[HSE06] Ba₂GeTe₂Se₂ [P2₁/m, No. 11], Sb_Ge center: transition level above valence band (+1/0) = 0.64 eV, transition level below conduction band (+1/0) = 0.91 eV, transition level above valence band (0/-1) = 0.90 eV, transition level below conduction band (0/-1) = 0.65 eV
[r2SCAN with HSE06 band edges] SrCa(CO₃)₂ [Pmc2₁, No. 26], Oᵢ center: transition level above valence band (0/-1) = 2.49 eV, transition level below conduction band (0/-1) = 4.29 eV, transition level above valence band (-1/-2) = 2.68 eV, transition level below conduction band (-1/-2) = 4.10 eV
[HSE06] CaZrV₂O₈ [I4̄m2, No. 119], Va_V center, site 2b at 0 0 0.5: transition level above valence band (+3/+2) = 0.85 eV, transition level below conduction band (+3/+2) = 3.13 eV, transition level above valence band (+2/+1) = 1.52 eV, transition level below conduction band (+2/+1) = 2.46 eV, transition level above valence band (+1/-2) = 2.55 eV, transition level below conduction band (+1/-2) = 1.44 eV
[HSE06] MgAl₂SiN₄ [I4̄2m, No. 121], Hᵢ center: transition level above valence band (+1/-1) = 3.25 eV, transition level below conduction band (+1/-1) = 1.23 eV
[HSE06] a-Zr₀.₃₃₃₃O₀.₆₆₆₇, Cuᵢ center, mean over sites (remark: this method failed its lab check; a learned potential made the glass): transition level above valence band (0/-1) = 4.05 eV, transition level below conduction band (0/-1) = 1.15 eV, transition level above valence band (+1/-1) = 4.28 eV, transition level below conduction band (+1/-1) = 0.93 eV
[HSE06] 2H-MoS₂, P_S–Ti_Mo center (remark: at or just beyond a band edge in HSE06): transition level above valence band (0/-1) = -0.03 eV, transition level below conduction band (0/-1) = 1.47 eV
[HSE06] Sr(OH)2 [Pnma], F on O's site: transition level above valence band (+1/-1) = 4.21 eV, transition level below conduction band (+1/-1) = 1.71 eV
[r2SCAN+rVV10 with HSE06 band edges] orthorhombic Sb₂Se₃, Sbᵢ center (remark: further charges may be stable; The perfect crystal gains by a distortion that a defect or a carrier set off in another calculation, so it is probably unstable at 0 K, and these numbers are for the undistorted form): transition level above valence band (+3/+1) = 0.04 eV, transition level below conduction band (+3/+1) = 0.85 eV, transition level above valence band (+1/0) = 0.76 eV, transition level below conduction band (+1/0) = 0.13 eV
[r2SCAN] HfZrO4 [Pc], Si on Hf's site next to Si on Hf's site, an ordered alloy: transition level above valence band (+1/0) = 0.50 eV
[HSE06] ZnIn₂Se₂S₂ [P1, No. 1], In_Zn center: transition level above valence band (+1/0) = 2.15 eV, transition level below conduction band (+1/0) = 0.03 eV
[HSE06] BaSr₂O₃ [P3̄m1, No. 164], Baᵢ center (remark: further charges may be stable): transition level above valence band (+2/0) = 3.93 eV, transition level below conduction band (+2/0) = 0.23 eV
[r2SCAN with HSE06 band edges] Zn₂SeS [P3m1, No. 156], Al_Zn center, site 1b at 1/3 2/3 0.48: transition level above valence band (+1/0) = 2.63 eV, transition level below conduction band (+1/0) = 0.03 eV
[DD-RSH-CAM] K₃Al₂As₃ [P2₁/m, No. 11], Mn_Al center: transition level above valence band (0/-1) = 0.55 eV, transition level below conduction band (0/-1) = 1.93 eV
[HSE06] α-ZnP₂, Ge_P center, site 8b at 0.18 0.7 0.44: transition level above valence band (+1/0) = 0.26 eV, transition level below conduction band (+1/0) = 1.89 eV, transition level above valence band (0/-1) = 0.83 eV, transition level below conduction band (0/-1) = 1.32 eV
[DD-RSH-CAM] MgHgSe₂ [P3m1, No. 156], Hg_Se center (remark: further charges may be stable): transition level above valence band (+2/0) = 1.45 eV, transition level below conduction band (+2/0) = 0.17 eV
[DD-RSH-CAM] CsNaTiO₃ [Cmcm, No. 63], v_O center, site 8e at 0.29 0 0 (remark: further charges may be stable): transition level above valence band (+2/+1) = 4.55 eV, transition level below conduction band (+2/+1) = 2.64 eV, transition level above valence band (+1/0) = 4.98 eV, transition level below conduction band (+1/0) = 2.22 eV
[r2SCAN with HSE06 band edges] Na₃OCl [Pm3̄m, No. 221], S_Cl center (remark: further charges may be stable): transition level above valence band (0/-1) = 1.35 eV, transition level below conduction band (0/-1) = 2.23 eV
[r2SCAN] A-La₂O₃, Ge_La–N_O center (remark: the host may rearrange around Ge_La–N_O(-2); some electrons of Ge_La–N_O(-4) may be the host's own): transition level above valence band (-2/-4) = 3.88 eV
[r2SCAN with HSE06 band edges] Mg₃Nb₂O₈ [Cmce, No. 64], v_Mg center, site 8e at 0.25 0.13 0.25: transition level above valence band (-1/-2) = 1.68 eV, transition level below conduction band (-1/-2) = 4.44 eV
[r2SCAN with HSE06 band edges] ScWN₃ [P2₁/m, No. 11], W_Sc center: transition level above valence band (+3/+2) = 1.55 eV, transition level below conduction band (+3/+2) = 1.03 eV, transition level above valence band (+2/+1) = 1.75 eV, transition level below conduction band (+2/+1) = 0.84 eV, transition level above valence band (+1/-1) = 2.23 eV, transition level below conduction band (+1/-1) = 0.36 eV
[HSE06] Pb₄Zr₃TiO₁₂ [P1, No. 1], Tl_Pb center, site 1a at 0.24 0.5 0.74: transition level above valence band (+1/-1) = 0.83 eV, transition level below conduction band (+1/-1) = 3.14 eV
[r2SCAN] a-Hf₀.₃₃₃₃O₀.₆₆₆₇, Bi_Hf center, mean over sites (remark: the same calculation in HSE06 failed its lab check; a learned potential made the glass): transition level above valence band (+1/0) = 1.01 eV, transition level above valence band (0/-1) = 0.82 eV, transition level above valence band (-1/-2) = 4.03 eV, transition level above valence band (+1/-1) = 0.92 eV
[HSE06] CuP₂Se [Pbca, No. 61], I_Se center: transition level above valence band (+1/0) = 0.55 eV, transition level below conduction band (+1/0) = 0.91 eV, transition level above valence band (0/-1) = 0.95 eV, transition level below conduction band (0/-1) = 0.51 eV
[r2SCAN+rVV10 with HSE06 band edges] chalcopyrite MgSnSb₂, O_Sb center: transition level above valence band (+1/0) = 0.18 eV, transition level below conduction band (+1/0) = 0.85 eV, transition level above valence band (0/-1) = 0.33 eV, transition level below conduction band (0/-1) = 0.70 eV